Computed values

r2SCAN+U predicts that VWF6 in R-3 has an in-plane electron effective mass m*_ab of 2.7 m₀ and an effective electron mass in the c direction of 2.7 m₀.
r2SCAN+rVV10 predicts that CuGa2Te4 in #111 has a Cu–Te nearest-neighbor distance of 2.56 Å and a Ga–Te nearest-neighbor distance of 2.62 Å.